First-principles data

* K2(OH)Br in P2_1/m, Br_O center: hybrid DFT (HSE06) E(+/0) - E_VBM 3.56 eV, E_CBM - E(+/0) 1.62 eV, E(0/−) - E_VBM 3.72 eV, E_CBM - E(0/−) 1.46 eV
* Ba2ZnSb2 in Ibam, Al_Zn center: hybrid DFT (HSE06) E(+/0) - E_VBM 0.77 eV, E_CBM - E(+/0) 0.03 eV